Computed values

SevenNet-l3i5 (machine-learned potential) predicts that In$_7$Ti (Fm-3m) has a unit cell volume (32 atoms) of 778.2 Å³.
PBEsol predicts that Zr4In2AlGa (Cmmm, No. 65) has a unit cell volume of 637.6 Å³, a number of formula units Z of 4 and a volume per atom of 19.93 Å³.